Q: What does r2SCAN meta-GGA give for Cu₂ZnCdV₂O₈ [C2/m, monoclinic] (under biaxial strain of +4.5% in the (001) plane, other dimensions fixed) (remark: without LO-TO splitting)?
A: The highest-frequency Γ mode without LO–TO splitting is 832 1/cm.

Q: What does revPBE give for TbIG (TbIG)?
A: The bulk modulus is 138 GPa.

Task: estimate the r2SCAN meta-GGA result for ScGaO [P4/nmm].
Answer: volume 16.0 A^3/atom

Task: estimate the r2SCAN meta-GGA result for Co₂PdPt₉ [P4/mmm, tetragonal].
Answer: shear modulus 90.6 GPa, Young's modulus E 242 GPa, Poisson's ratio (μ) 0.34, crystal density 18.6 g/cm3, B 245 GPa and universal anisotropy index (5G_V/GR + KV/KR − 6) 0.34

Q: What does r2SCAN meta-GGA give for interstitial K in amorphous Si2N2O (mean over sites) (remark: the same calculation in HSE06 failed its lab check in oxides; a learned potential made the glass)?
A: The transition level ε(+/0) measured from the VBM is 2.85 eV.

Q: What does r2SCAN meta-GGA give for Pt₂Cm₅O₁₂ [C2/m, monoclinic]?
A: The volume is 14.2 A^3/atom.

Q: What does MACE-MPA-0 (machine-learned potential) give for Mg4NbSO4 [I4/m]?
A: The volume is 11.6 A^3/atom.

Q: What does r2SCAN with HSE06 band edges give for a carbon vacancy in 24R-carborundum (position 3a, x/a = 0, y/b = 0, z/c = 0.24)?
A: The zero-phonon line energy E_ZPL for capture of a hole by the defect with charge +1 is 1.49 eV, the Franck–Condon shift for hole capture at charge +1 is 0.53 eV, the avg. phonon energy (h⁺ capture at q = +1) is 66 meV, the HR factor S, lower limit (h⁺ capture, charge state +1) is 8.0, the classical barrier ΔEb for non-radiative hole capture in the +1 charge state is 0.43 eV and the Eem (radiative h⁺ capture, initial charge +1) is 0.96 eV.

Q: What does r2SCAN meta-GGA give for BaFe₃Ge₂ [P6₃/mmc, hexagonal]?
A: The volume is 19.0 A^3/atom.

Q: What does HSE06 hybrid DFT give for a carbon–titanium defect pair (C_O–Ti_In) in bixbyite diindium trioxide?
A: The binding energy (C_O²⁺ + Ti_In⁺ + e⁻ ⇌ (C_O-Ti_In)²⁺, > 0 is attractive) is 0.43 eV and the binding energy (C_O²⁺ + Ti_In⁺ + 2 e⁻ ⇌ (C_O-Ti_In)⁺, > 0 is attractive) is 0.62 eV.

Task: estimate the r2SCAN meta-GGA result for Er₁₂Re₅C₁₅ [P6̄2m, hexagonal].
Answer: shear modulus 79.7 GPa, Young's modulus E 202 GPa, Poisson's ratio (μ) 0.27, crystal density 10.6 g/cm3, B 145 GPa and universal anisotropy index (5G_V/GR + KV/KR − 6) 0.66

Q: What does r2SCAN meta-GGA give for Pm₂Sm₃PuN₆ [C2/m, monoclinic]?
A: The magnitude of the Pu spin magnetic moment with spin-orbit coupling, excluding 4f moments is 3.85 μ_B and the total spin moment without the 4f contribution (with SOC) is 4.25 μB per formula unit.

Task: estimate the r2SCAN + SOC result for VPt9In2 [P4/mmm].
Answer: magnetocrystalline anisotropy constant 1.67 MJ/m³

Task: estimate the HSE06 hybrid DFT result for K₃Hg(NO₂)₄(NO₃) [Pnma, orthorhombic].
Answer: theoretical bandgap energy 4.23 eV

Q: What does r2SCAN meta-GGA give for a (100)-oriented Cr₂ZrTaO₈ surface [Cmmm, orthorhombic] (outermost layer 2 O, subsurface Cr₂ZrTaO₄)?
A: The magnetization integrated within the sphere around each topmost Cr atom is 1.86 μ_B.

Task: estimate the r2SCAN+rVV10 result for the BaPd (010)/Ni₃Sn₄ (100) interface.
Answer: W_sep 1.92 J/m^2, shortest film–substrate distance 2.61 angstrom and contact potential difference Φ(BaPd) − Φ(Ni₃Sn₄) -2.24 eV

Task: estimate the r2SCAN meta-GGA result for Sr2PtSbO6 [C2/m].
Answer: ratio of bulk to shear moduli (K/G) 2.54, P-wave velocity VP 5.17 km s⁻¹, shear-wave speed cs 2.63 km s⁻¹, average speed of sound 2.95 km s⁻¹, ΘD 363 K and minimum lattice thermal conductivity 0.99 W/(m·K)

Q: What does r2SCAN+rVV10 give for CoAuSb₆ [C2/m, monoclinic]?
A: The formation enthalpy is -0.02 eV per atom.

Task: estimate the r2SCAN meta-GGA result for MnPd10 [C2/m].
Answer: shear modulus 62.0 GPa, Young's modulus E 166 GPa, Poisson's ratio (μ) 0.34, crystal density 11.3 g/cm3, B 176 GPa and universal anisotropy index (5G_V/GR + KV/KR − 6) 0.93

Q: What does PET-MAD-S 1.6+D3(BJ) (machine-learned potential) give for Pb₄Mg₃Se₂Te₅ [R3m, rhombohedral]?
A: The formation enthalpy is -0.66 eV per atom.

Q: What does r2SCAN+rVV10 give for the Ho (101̄0)/FePt (100) interface?
A: The W_sep is 5.02 J/m^2, the shortest film–substrate distance is 2.80 angstrom and the contact potential difference Φ(Ho) − Φ(FePt) is -1.23 eV.

Q: What does r2SCAN meta-GGA give for SrMg2PtAu [I4mm]?
A: The unscreened Drude ħω_p is 5.45 eV, the minimum unscreened plasma energy over polarizations is 4.97 eV, the lowest bulk plasmon energy is 7.71 eV, the −ε′/ε″ (633 nm) is 0.61, the solar energy absorption of an opaque layer is 33 % and the visible light transmittance of a 10 nm film is 39 %.

Q: What does r2SCAN meta-GGA give for the (211) surface of Sc2WO6 [P42/mnm]?
A: The surface energy is 1.23 J/m^2.

Q: What does r2SCAN meta-GGA give for Sr₂MgSn₈ [P4/mmm, tetragonal]?
A: The Sr 4d contribution to N(EF) in states per eV per Sr atom is 0.32, the Sn 5s contribution to N(EF) in states per eV per Sn atom is 0.087 and the Sn 5p contribution to N(EF) in states per eV per Sn atom is 0.56.